DFT results

Compound, Symmetry, Functional, Result
Li5Mn5O12, "C2/m, no. 12", r²SCAN+U, unit cell volume (44 atoms) 436.5 Å³
Al2H6O7Rb2, "Aea2, no. 41", r²SCAN, unit cell volume (68 atoms) 808.5 Å³; volume per atom 11.89 Å³
Au7K2Rb, "Cmmm, no. 65", r²SCAN, unit cell volume 540.8 Å³; number of atoms in the cell 20
BaLuO6Br, P312, r²SCAN, unit cell volume (9 atoms) 141.1 Å³